Computed values

According to r2SCAN meta-GGA, intermetallic Ni4Hg2ZnAl2 [I4/mmm] has a net magnetization of 0.00 μ_B/atom.
According to r²SCAN+rVV10, the potassium platinum telluride K2Pt3Te4 [Fmmm] has a net magnetization of 0.00 μ_B/atom.
According to r²SCAN+U, the iron gold fluoride FeAu2F8 [P2_1/c] has a net magnetization of 0.36 μ_B/atom.
According to r2SCAN meta-GGA, the zirconium titanium indium boride ZrTi2InB [P4/mmm] has a net magnetization of 0.00 μ_B/atom.
According to rev-vdW-DF2, Ca3Fe2Si3O12 [Ia-3d] (remark: in its own antiferromagnetic order) has a net magnetization of 0.00 μ_B/atom.
At the r2SCAN meta-GGA level, intermetallic Ti2CrAu [P4/mmm] shows a net magnetization of 0.03 μ_B/atom.
At the r²SCAN+rVV10 level, the potassium mercury rhenium chloride K2HgReCl8 [P2/m] shows a net magnetization of 0.00 μ_B/atom.
According to r²SCAN+U, the strontium cobalt fluoride SrCo2F6 [P-31m] (remark: the magnetic order is undecided) has a net magnetization of 0.67 μ_B/atom.
According to r2SCAN meta-GGA, the scandium vanadium silicide ScVSi [P4/nmm] has a net magnetization of 0.20 μ_B/atom.
At the r2SCAN meta-GGA level, intermetallic FeIr3 [Pm-3m] shows a net magnetization of 0.00 μ_B/atom.
According to r2SCAN meta-GGA, the zirconium cobalt arsenide ZrCo3As2 [C2/m] has a net magnetization of 0.14 μ_B/atom.
According to r2SCAN meta-GGA, CoIr4 [I4/m] has a net magnetization of 0.00 μ_B/atom.
According to r²SCAN+rVV10, PuBr2Cl6 [C2/c] has a net magnetization of 0.44 μ_B/atom.
At the r2SCAN meta-GGA level, the sodium lithium osmium oxide Na4LiOsO6 [C2/m] shows a net magnetization of 0.00 μ_B/atom.
According to r2SCAN meta-GGA, D023 MnPd3 [I4/mmm] (+2% biaxial strain in the (100) plane) has a net magnetization of 1.24 μ_B/atom.
According to r2SCAN meta-GGA, CaGdON [P4/mmm] has a net magnetization of 1.75 μ_B/atom.
At the r2SCAN meta-GGA level, LiCrZrS4 [Imma] shows a net magnetization of 0.00 μ_B/atom.
At the r2SCAN meta-GGA level, intermetallic Fe2Rh [Cmcm] shows a net magnetization of 2.35 μ_B/atom.
According to HSE06 hybrid DFT, the (100) surface of FeNi4Al [C2/m] (11.4 Å film) has a net magnetization of 0.97 μ_B/atom.
At the r²SCAN+U level, AgNiP4O12 [C2/c] shows a net magnetization of 0.00 μ_B/atom.
At the r²SCAN+rVV10 level, intermetallic La3AlSn3 [C2/m] (remark: the magnetic order is undecided) shows a net magnetization of 0.07 μ_B/atom.
At the r²SCAN+U level, Mo4O11 [Pc] shows a net magnetization of 0.03 μ_B/atom.
At the LDA (VWN) level, intermetallic Fe3Ni [P2/m] shows a net magnetization of 1.95 μ_B/atom.
At the r2SCAN meta-GGA level, intermetallic Nb2MnBe2Al [Cmcm] shows a net magnetization of 0.00 μ_B/atom.
According to r²SCAN+rVV10, Fr2AgCl4 [P4/mmm] has a net magnetization of 0.00 μ_B/atom.
At the r2SCAN meta-GGA level, the hafnium oxide HfO2 [Pbca] shows a net magnetization of 0.00 μ_B/atom.
At the r2SCAN meta-GGA level, intermetallic CrIrPd2 [P4/mmm] shows a net magnetization of 0.00 μ_B/atom.
According to r²SCAN+U, Ca2Cu(PO4)2 [P-1] has a net magnetization of 0.08 μ_B/atom.
According to r2SCAN meta-GGA, the cadmium indium selenide Cd3InSe4 [I-42m] has a net magnetization of 0.00 μ_B/atom.
According to r2SCAN meta-GGA, YUAsO [P4/nmm] has a net magnetization of 0.00 μ_B/atom.
According to r2SCAN meta-GGA, intermetallic MnCo5Ga6 [Immm] has a net magnetization of 0.56 μ_B/atom.
According to r2SCAN meta-GGA, the calcium rhenium oxide Ca3ReO6 [P2_1/c] has a net magnetization of 0.00 μ_B/atom.